Computed values

Within r2SCAN shifted to the HSE06 gap, Rb3Y2PuO6 (C2/m) is found to have a refractive index at 589 nm (at 29° from c) of 1.87, a refractive index at 589 nm (at 11° from a) of 1.98 and a refractive index at 589 nm (along b) of 1.99.
K2BaSbF (#123) was studied in r2SCAN+rVV10 shifted to the HSE06 gap, where its refractive index at 589 nm (across c) equals 2.84 and its refractive index at 589 nm (along c) equals 2.69.
Within r2SCAN shifted to the HSE06 gap, TlSmMo2O8 (#126) is found to have a refractive index at 589 nm (across c) of 2.15 and a refractive index at 589 nm (along c) of 2.19.
Within r2SCAN+rVV10 shifted to the HSE06 gap, K2HgGeTe4 (#121) is found to have a refractive index at 589 nm (across c) of 3.01 and a refractive index at 589 nm (along c) of 4.26.